## F<sub>6</sub>MnSn [R-3, No. 148]
r2SCAN+U results
density of states effective mass for electrons: 0.62 m_e
effective density of states for electrons at T = 300 K: 1.2e+19 cm⁻³
energy distance to the next-lowest conduction band with the same spin orientation: 1.43 eV
effective hole mass: 3.7 m_e
hole density-of-states effective mass: 5.6 m_e
effective DOS N<sub>v</sub> (T = 300 K): 3.3e+20 cm⁻³

## HKO<sub>8</sub>P<sub>2</sub>Zr [P2/c, No. 13]
r2SCAN results
density of states effective mass for electrons: 3.0 m_e
effective density of states for electrons at T = 300 K: 1.3e+20 cm⁻³
energy offset of the second conduction band from the first: 0.00 eV
effective hole mass: 8.9 m_e
hole density-of-states effective mass: 12 m_e
effective DOS N<sub>v</sub> (T = 300 K): 1e+21 cm⁻³

## AgCu2InF8 [I-4]
r2SCAN results
density of states effective mass for electrons: 11 m_e
effective density of states for electrons at T = 300 K: 9.5e+20 cm⁻³
energy distance to the next-lowest conduction band with the same spin orientation: 0.07 eV
spin splitting between the conduction band edges: 1.43 eV
effective hole mass: 10 m_e
hole density-of-states effective mass: 12 m_e